LuCu3P2 (space group P-3m1); PET-OMat-S (machine-learned potential); cell volume V: 87.61 Å³; number of formula units Z: 1
AgRhCu3 (space group P2/m); PET-OMat-S (machine-learned potential); cell volume V: 136.4 Å³; number of formula units Z: 2; volume per atom: 13.64 Å³